crystal; symmetry; system; functional; remark; electron drift mobility in the field direction from Monte Carlo simulation [cm²/(V s)]
PbSi₂O₆; P3̄1m, #162; bands: hse06, direction: fastest, kelvin: 300, field: 100, length: 50, height: 1.2; ensemble Monte Carlo (on r²SCAN's valleys corrected by HSE06, with an input set by hand); with an input chosen by hand; 330
stannite-type Cu₂ZnGeS₄; -; bands: hse06, direction: fastest, kelvin: 300, field: 100, length: 50, height: 0.67; ensemble Monte Carlo (on r²SCAN's valleys corrected by HSE06, with an input set by hand); with an input chosen by hand; 830